formula  symmetry  system  functional  remark  result
Ba3Sr2Ti5O15  #12  -  PBE+D3  -  E_form -3.20 eV/atom
hexagonal Ta4AlC3 (0001) on a hexagonal MgB2 (0001) substrate  -  -  r2SCAN+rVV10  -  work of separation per unit area 7.69 J/m2; minimum interfacial distance 2.46 Å; contact potential difference Φ(film) − Φ(substrate) -1.09 eV
KInGe  #129  -  r2SCAN  -  ε1 at 633 nm 5.5; optical dielectric constant (imaginary part, 633 nm) 22
Ti4AuIn3  #123  -  r2SCAN  -  V/N 18.5 Å³/atom
Y3GaTe6  #36  -  r2SCAN+SOC  -  r2SCAN+SOC band gap 0.84 eV
NaLiFeCl5  #15  -  r2SCAN+U+rVV10  -  shortest Fe–Cl bond length 2.21 Å; shortest Li–Cl bond length 2.32 Å; shortest Na–Cl bond length 2.65 Å
Ba2InGaO5  #74  Ba monovacancy (V_Ba)  r2SCAN with HSE06 band edges  further charges may be stable  photoluminescence linewidth at 300 K for recombination of a conduction-band electron with the defect in charge state -1 0.56 eV
Cs3AcO3  #74  -  r2SCAN+rVV10  -  E_form -2.07 eV/atom